r2SCAN meta-GGA predicts that Ba2Al2Sn5 [P4/mmm] has a minimum Al–Al interatomic distance of 2.63 angstrom, a dNN(Al–Sn) of 2.88 angstrom, a dNN(Ba–Sn) of 3.49 angstrom and a dNN(Ba–Al) of 3.73 angstrom.
r²SCAN+rVV10 gives Cu(100)/hexagonal MoTe2(0001) (remark: this method failed a lab check: work of separation) an interfacial work of separation of 1.06 J/m^2.
r2SCAN meta-GGA predicts that the (110) surface of TaNbTc2 [Fm-3m] has an electron work function of 4.6 eV.
r²SCAN+rVV10 predicts that Sr2Au2Bi3 [C2/m] has an ε″ (interband, 0.5 eV) of 63, an ε″ (interband, 0.75 eV) of 45, an ε″ (interband, 1 eV) of 31, an ε″ (interband, 1.25 eV) of 27, an ε″ (interband, 1.5 eV) of 25 and an ε″ (interband, 2 eV) of 17.
r²SCAN + SOC gives p-type conduction in Cd2Sn2SbP3 [C2] (remark: The undoped crystal's own electrons and holes change the coefficient by 10 μV/K or more up to 10¹⁸ per cm³ at 600 K and up to 10¹⁹ at 900 K, and the second set's often at heavier doping and lower temperature too. Those values, of which some even have their sign reversed, hang on the gap, and on giving electrons and holes the same relaxation time. r2SCAN usually makes a gap too narrow. HSE06 gives these bands a gap of 0.79 eV) a (PF/τ)_max (300 K, abs(S) ≥ 100 μV/K) of 7.5 ×10¹⁰ W/(m K² s) and a (PF/τ)_max (600 K, abs(S) ≥ 100 μV/K) of 33 ×10¹⁰ W/(m K² s).
r²SCAN+rVV10 gives a-Ta23Ti5Si1.5O70.5 (remark: a learned potential made the glass) a mean Born effective charge (BEC) on oxygen atoms of -2.49 e, a mean Born effective charge (BEC) on silicon atoms of 4.06 e, a mean Born effective charge (BEC) on tantalum atoms of 6.25 e and a mean Born effective charge (BEC) on titanium atoms of 5.14 e.
r2SCAN meta-GGA predicts that RhIrCuGa [F-43m] has an optical dielectric constant (real part, 633 nm) of -0.98 and an imaginary part of the dielectric function at 633 nm of 18.
r2SCAN meta-GGA predicts that CaRh2Al2 [P4/nmm] has an ε″ (interband, 0.5 eV) of 85, an ε″ (interband, 0.75 eV) of 63, an ε″ (interband, 1 eV) of 36, an ε″ (interband, 1.25 eV) of 32, an ε″ (interband, 1.5 eV) of 24 and an ε″ (interband, 2 eV) of 18.
r2SCAN meta-GGA predicts that γ-SrRh2As2 has a F_vib including zero-point energy at 50 K of 27 meV atom⁻¹, a F_vib including zero-point energy at 100 K of 22 meV atom⁻¹, a F_vib including zero-point energy at 200 K of 0.0 meV atom⁻¹, a F_vib including zero-point energy at 298 K of -33 meV atom⁻¹, a F_vib including zero-point energy at 600 K of -178 meV atom⁻¹ and a F_vib including zero-point energy at 1000 K of -430 meV atom⁻¹.
HSE06 hybrid DFT gives a neutral N vacancy in Hf8C5N3 [R-3m] (32-atom cell) an electronic density of states near the Fermi level (within about 0.4 eV) of 0.179 states/eV per atom.
r2SCAN meta-GGA predicts that Ti4CrZn3 [P4/mmm] has an electronic density of states at the Fermi level N(EF) of 0.51 per eV per atom.
r2SCAN meta-GGA predicts that the 99Ru Mössbauer effect in VRuGe [P-3m1] has a Ru Mössbauer isomer shift with respect to ruthenium metal of -0.40 mm/s, a ruthenium nuclear quadrupole coupling e²Qq of 0.16 mm/s, a principal EFG component Vzz at the Ru site of 2.02 ×10²¹ V/m² and an asymmetry parameter of the electric field gradient at Ru of 0.00.
PBEsol+DMFT gives Rh3Ir5 [I-4m2] a computed electronic band gap of 0.0 eV.
HSE06 hybrid DFT gives AlSiAsS [P3m1] a computed smallest direct gap of 2.71 eV and a computed energy gap including spin-orbit interaction of 1.75 eV.
r2SCAN meta-GGA gives Ba2SbTaO6 [R-3] (at 6 GPa) an effective mass of electrons of 0.48 mₑ.
r2SCAN meta-GGA gives Rh3PdPt4 [I4/mmm] a magnitude of the Pd spin magnetic moment with spin-orbit coupling of 0.24 μB, a magnitude of the Pt spin magnetic moment with spin-orbit coupling of 0.26 μB and a total spin moment (SOC included) of 3.01 μB per formula unit.
r2SCAN meta-GGA predicts that a (10-1)-oriented surface of monoclinic bismuth trioxide (terminated by Bi (out of BiO) over O (out of BiO) and Bi, from the bulk band edges) has a CBM depth below vacuum of 2.2 eV.
r2SCAN meta-GGA gives LiBeAsO4 [I-4] an average Li Bader charge of 0.91 e, an average Be Bader charge of 1.76 e, an average As Bader charge of 2.87 e and an average O Bader charge of -1.39 e.
r2SCAN meta-GGA gives Sc5HfZn6 [Cmmm] an electronic density of states at the Fermi level N(EF) of 0.69 per eV per atom.
r2SCAN meta-GGA gives La3Ga2Ge3 [Cmcm] an average interband dielectric loss factor ε″ over the 800–2500 nm band of 27.
r2SCAN meta-GGA predicts that IrIn2 [Fddd] has a net spin moment of 0.0 μ_B/atom.
r2SCAN meta-GGA predicts that Gd6TcO12 [R-3] has an E_hull of 7 meV atom⁻¹, a crystal binding energy relative to isolated atoms of 6.69 eV atom⁻¹ and a crystallographic density Dx of 7.69 g cm⁻³.
GW (G₀W₀@r²SCAN) gives Mg2B2O5 (dimagnesium diborate) [P-1] a computed smallest direct gap of 8.92 eV, a Z_VBM of 0.81 and a QP renormalization factor Z_CBM of 0.87.
r²SCAN+rVV10 gives Mg3ZnTe4 [P-43m] an average volume per atom of 32 Å^3/atom.
r2SCAN meta-GGA predicts that Fe5Rh [Cmmm] has an average Fe Bader charge of 0.17 e and an average Rh Bader charge of -0.87 e.
MS0 gives a sheet of Ge2SeTe (+3% uniaxial strain along a shortest lattice vector) a directional harmonic mean hole mass ⟨1/mh*⟩⁻¹ of 0.121 mₑ, a total energy per atom referenced to zero strain of 2.640 meV atom⁻¹ and a 2D uniaxial stress σ (positive in tension) of 0.829 N/m.
r²SCAN+rVV10 predicts that Ag3OsBr9 [Cc] has a net spin moment of 0.0 μ_B/atom.
r²SCAN+rVV10 predicts that NaSrSb [Pnma] has a crystallographic density Dx of 4.08 g cm⁻³, an energy relative to competing phases of 7 meV atom⁻¹ and a crystal binding energy relative to isolated atoms of 2.98 eV atom⁻¹.
r2SCAN meta-GGA predicts that Li4Y3USe8 [R-3m] has an average Li Bader charge of 0.91 e, an average Y Bader charge of 1.96 e, an average U Bader charge of 1.83 e and an average Se Bader charge of -1.42 e.
r²SCAN+U+rVV10 predicts that a (310)-oriented surface of CuV2O6 (copper(II) metavanadate) [Pbcn] has a surface formation energy of 0.8 J/m^2.
optB88-vdW predicts that a neutral vacancy on the Cl sublattice (V_Cl) in a sheet of LuHCl (24-atom supercell, referenced to the pure elements) (remark: doubtful: it includes the strain energy of another functional's geometry) has a formation enthalpy of 4.4 eV.
Meep, on r²SCAN gives GdCu4In [F-43m] an extinction ratio of the wire-grid polariser at a wavelength of 365 nm of 24.8 dB and a wire grid polarizer transmission (365 nm) of 67 %.